Simulation summary

tetragonal SnLa₁₆Si₁₁ (P4̄)
functional: r²SCAN
unit cell volume: 827.1 Å³
number of formula units Z: 1
volume per atom: 29.54 Å³

tetragonal Ru₆NbTa (P4/mmm)
functional: LDA
unit cell volume (8 atoms): 111.6 Å³

ammineite (CuN₂H₆Cl₂)
functional: r2SCAN+U+rVV10
unit cell volume: 460.7 Å³
number of formula units Z: 4

orthorhombic MoZr₃N₆ (Cmc2₁)
functional: r²SCAN
unit cell volume (Z = 4): 497.6 Å³

cubic EuCsF₃ (Pm3̄m)
functional: GGA-PBE
unit cell volume (Z = 1): 113.4 Å³

monoclinic Co₄WV₃Ge₄ (Pm)
functional: HSE
unit cell volume (Z = 1): 150.3 Å³

monoclinic K₂H₂Se (C2/c)
functional: MACE-MPA-0 (machine-learned potential)
unit cell volume: 496.8 Å³
number of atoms in the cell: 20
volume per atom: 24.84 Å³

Sr8Sb4OF2 (I4/mmm)
functional: r2SCAN+rVV10
unit cell volume: 862.5 Å³
number of atoms in the cell: 30
volume per atom: 28.75 Å³

tetragonal PbCaBa₂Ge₄O₁₂ (I4/mmm)
functional: MACE-MPA-0 (machine-learned potential)
unit cell volume: 481.2 Å³
number of atoms in the cell: 40

CrB-type YSi
functional: SevenNet-0 (machine-learned potential)
unit cell volume: 174.2 Å³
number of formula units Z: 4

orthorhombic GaB₃N₂P₂ (Pmm2)
functional: PBE+D3(BJ)
unit cell volume (Z = 1): 108.8 Å³

monoclinic Fe₄Ag₂Se₂S₅ (C2)
functional: r²SCAN
unit cell volume: 569.4 Å³
number of formula units Z: 2

Sc4AsSb2Bi (P2/m)
functional: r²SCAN
unit cell volume (8 atoms): 197.4 Å³

MgAg2GeS4 (P-42m)
functional: r²SCAN
unit cell volume: 178.5 Å³
number of atoms in the cell: 8

orthorhombic OsZrB₄ (Pbam)
functional: r²SCAN
unit cell volume: 230.9 Å³
number of formula units Z: 4

orthorhombic La₂Br₄ICl (Amm2)
functional: HSE
remark: doubtful: it relaxed to a cell whose proportions differ from the given one's by over 8%
unit cell volume (16 atoms): 587.7 Å³

orthorhombic Zn₃Pd₃ScMg₅ (Imm2)
functional: HSE
unit cell volume: 409.4 Å³
number of formula units Z: 2

rhombohedral Pb₂Ir₃Se₂ (R3̄m)
functional: MACE-MPA-0 (machine-learned potential)
remark: doubtful: it relaxed to a cell whose proportions differ from the given one's by over 8%
unit cell volume (hexagonal axes): 440.3 Å³
number of formula units Z: 3
volume per atom: 20.97 Å³

orthorhombic Al₄Cu₂Ag (Cmmm)
functional: PET-OMat-S (machine-learned potential)
unit cell volume (14 atoms): 218.3 Å³

hexagonal Ni₃As (P6₃/mmc)
functional: r²SCAN
unit cell volume (Z = 2): 89.66 Å³

monoclinic TlK₂RbF₆ (P2₁/c)
functional: r²SCAN
unit cell volume: 385.8 Å³
number of formula units Z: 2

rhombohedral Ga₂Se₃O₁₂ (R3̄)
functional: HSE
unit cell volume (hexagonal axes, Z = 6): 1410 Å³
volume per atom: 13.82 Å³

rhombohedral AgCo₃Ca₂ (R3̄m)
functional: r2SCAN+rVV10
unit cell volume (hexagonal axes): 307.3 Å³
number of formula units Z: 3

orthorhombic NbHf₅ (Pmm2)
functional: PET-OMAD-S (machine-learned potential)
unit cell volume (6 atoms): 125.2 Å³